Simulation summary

[DFT-r2SCAN] Mg in Cu: slope of the stacking-fault energy = -2.52 mJ/m² per at.%, stacking-fault energy of the pure metal = 51.1 mJ/m², volume added per dissolved atom = 5.38 Å³